{"formula": "tetragonal TiRhAgAl", "sg": "I-4m2, no. 119", "xc": "LDA", "formation energy [eV per atom]": -0.39}
{"formula": "triclinic CoMnP2O7", "sg": "P1, no. 1", "case": "for T = 300 K", "xc": "r²SCAN+U", "frequency below which heat is carried (90%) [cm-1]": 366}
{"formula": "tetragonal AgMgPO4", "sg": "I-4, no. 82", "xc": "r²SCAN+SOC", "valence spin splitting [meV]": 35, "conduction spin splitting [meV]": 0.00}
{"formula": "melilite-type Sm2Be2GeO7", "xc": "r²SCAN", "remark": "signs depend on the cell's orientation", "second-harmonic coefficient (d14) [pm/V]": 0.36}
{"formula": "tetragonal RaFe2P2", "sg": "I4/mmm, no. 139", "xc": "r²SCAN", "magnetic moment [μB per atom]": 0.00}
{"formula": "BaRh2GeP", "sg": "I4mm", "xc": "r²SCAN", "shear modulus [GPa]": 47.0, "Young's modulus [GPa]": 119, "Poisson ratio": 0.27, "density [g/cm³]": 7.12, "hydrostatic bulk modulus [GPa]": 80.8, "universal anisotropy index": 0.84}
{"formula": "CsYBeSe3", "sg": "Cmcm", "xc": "HSE", "calculated least direct gap [eV]": 3.02, "calculated band gap with spin-orbit coupling [eV]": 2.86}
{"formula": "cubic MgHg3Se4", "sg": "P-43m, no. 215", "case": "V_Mg center", "xc": "r²SCAN+rVV10 with HSE06 band edges", "remark": "further charges may be stable", "zero phonon line (electron capture at charge +4) [eV]": 0.53, "relaxation energy (electron capture at charge +4) [eV]": 0.57, "mean phonon energy (electron capture at charge +4) [meV]": 17, "lower bound on the Huang Rhys factor (electron capture at charge +4)": 32.7, "classical barrier to nonradiative capture (electron capture at charge +4) [eV]": 0.00}
{"formula": "hexagonal CuSb", "sg": "P63/mmc, no. 194", "xc": "r²SCAN+rVV10", "magnetic moment [μB per atom]": 0.00}
{"formula": "tetragonal dilithium oxide", "sg": "P42/mnm, no. 136", "case": "free holes", "xc": "HSE06+SOC", "Seebeck coefficient at 900 K (doping 1e+18 per cm³) [μV/K]": 780, "Seebeck coefficient at 900 K (doping 1e+19 per cm³) [μV/K]": 582, "Seebeck coefficient at 900 K (doping 1e+20 per cm³) [μV/K]": 386, "Seebeck coefficient at 900 K (doping 1e+21 per cm³) [μV/K]": 207}
{"formula": "orthorhombic Cu2ZnGeSe2S2", "sg": "Fmm2, no. 42", "xc": "r²SCAN", "highest phonon frequency [cm-1]": 355, "highest longitudinal phonon frequency at gamma [cm-1]": 351, "mean phonon frequency [cm-1]": 181, "Debye temperature of the mean phonon frequency [K]": 347, "widest phonon gap [cm-1]": 17, "zero point energy [meV/atom]": 33.6}
{"formula": "trigonal InSiSe3", "sg": "P-31m, no. 162", "xc": "r²SCAN+rVV10", "energy above hull [meV/atom]": 0.0, "cohesive energy [eV/atom]": 3.73, "density [g/cm³]": 5.05}
{"formula": "orthorhombic SrMn3(PO4)3", "sg": "Imma, no. 74", "case": "for T = 600 K", "xc": "r²SCAN+U", "lattice thermal conductivity within one 100 nm grain (a) [W/(m K)]": 1.9, "lattice thermal conductivity within one 100 nm grain (b) [W/(m K)]": 1.4, "lattice thermal conductivity within one 100 nm grain (c) [W/(m K)]": 2.0}
{"formula": "rhombohedral CaY2ZrO6", "sg": "R3, no. 146", "xc": "r²SCAN", "energy above hull [meV/atom]": 43, "cohesive energy [eV/atom]": 7.00, "density [g/cm³]": 4.79}
{"formula": "cubic CaTe(100) on tetragonal AlInP2(001) [zincblende (100)]", "xc": "r²SCAN+rVV10", "work of separation [J/m²]": 0.508, "shortest distance across [Å]": 2.88, "interface dipole [eV]": -0.565}
{"formula": "Fe5SiB2", "sg": "I4/mcm", "case": "neutral B vacancy, B-rich", "xc": "r²SCAN", "unrelaxed formation energy [eV]": 1.28, "change of net moment [μB]": 0.3}
{"formula": "CeAuAl3", "sg": "I4mm", "xc": "r²SCAN", "states at the Fermi level [per eV per atom]": 0.28}
{"formula": "monoclinic FrRbTe5", "sg": "Cm, no. 8", "xc": "r²SCAN+rVV10", "mean Bader charge (Fr) [e]": 0.76, "mean Bader charge (Rb) [e]": 0.81, "mean Bader charge (Te) [e]": -0.31}
{"formula": "tetragonal Rb2TlBr5", "sg": "I4mm, no. 107", "xc": "r²SCAN+rVV10", "energy above hull [meV/atom]": 46, "cohesive energy [eV/atom]": 2.71, "density [g/cm³]": 4.20, "formation energy with spin-orbit coupling [eV/atom]": -1.279}
{"formula": "Y9C3O2NF6", "sg": "P1", "xc": "r²SCAN", "volume [Å³ per atom]": 14.6}
{"formula": "trigonal PbCd2SSe2", "sg": "P3m1, no. 156", "case": "lattice fixed to that of PbGe2SSe2", "xc": "GGA-PBEsol", "mean distance to the nearest neighbour [Å]": 2.796, "mean distance from the Cd site to its 6 nearest neighbours [Å]": 2.773}
{"formula": "cubic CuInCr4Se8", "sg": "F-43m, no. 216", "xc": "r²SCAN", "specific heat at 300 K [J/(g K)]": 0.325}
{"formula": "hexagonal yttrium hexacyanocobaltate(III)", "sg": "P63/mmc, no. 194", "case": "(11-20) surface, terminated by 2 C, with 2 N and YCoC2N2 beneath", "xc": "r²SCAN", "outer atoms move out from slab middle (C) [Å]": -1.10}
{"formula": "trigonal Bi4In2S9", "sg": "P-3c1, no. 165", "xc": "r²SCAN+rVV10", "mean linear thermal expansion (100 K) [ppm/K]": 6.5, "mean linear thermal expansion (200 K) [ppm/K]": 9.2, "mean linear thermal expansion (300 K) [ppm/K]": 10.0, "mean linear thermal expansion (400 K) [ppm/K]": 10.3, "mean linear thermal expansion (500 K) [ppm/K]": 10.5, "mean linear thermal expansion (700 K) [ppm/K]": 10.6}